DFT results

crystal  symmetry  case  functional  remark  E_vac − E_VBM [eV]  experiment
Al₆As₅P(101̄0) slab  P31m  12.0-Å-thick slab  AM05  -  5.37  -
wurtzite MgSe(112̄0) slab  -  4.2-Å-thick slab  DFT (r2SCAN)  -  6.68  -
baddeleyite-type HfO₂(010) slab  -  7.8-Å-thick slab  AM05  -  3.55  -
Bi₂Se₂Te  -  sheet, 180°-twisted bilayer, Se-on-Se stacking  DFT (LDA)  -  5.93  -
HfSSe  -  sheet  PBE+D3(BJ)  -  5.73  -
Ga₂Al₃P₄As(010) slab  Cm  7.8-Å-thick slab  HSE06@PBE  -  5.96  -
sphalerite-type CdSe(110) slab  -  8.7-Å-thick slab  DFT (LDA)  -  5.87  CdSe (phase not stated): surface ionisation energy = 6.62 eV (single crystal, (110) face, 1x1 surface)
Bi₂Te₂Se  R3̄m  sheet, 2 monolayers  PBE+D3  -  5.07  -
SiGeO₄(010) slab  Cmmm  15.5-Å-thick slab  LAK  -  8.07  -
LiBeAs(001) slab  P4/nmm  6.1-Å-thick slab  vdW-DF-C09  -  3.18  -
ZnTiO₂Cl₂  Pmm2  sheet, 2 monolayers  LDA+U  doubtful  6.50  -
GeSb₂SeTe₃  R3m  sheet, 1 ML  rVV10  doubtful  4.81  -
rh-In₂O₃(0001) slab  -  12.1-Å-thick slab  DFT-PBE  -  6.31  In2O3 (Ia-3): surface ionisation energy = 8.15 eV
CdZnTe₂(112̄0) slab  R3m  6.6-Å-thick slab  PBE0@PBE  -  6.06  -
α-SnO  P4/nmm  sheet, 3 layers  PBE+D3(BJ)  -  4.30  SnO (P4/nmm): surface ionisation energy = 4.65 eV (film, p-type, measured in air, photoelectron spectroscopy in air)
BiSb3Te6  -  sheet  DFT (LDA)  -  5.20  -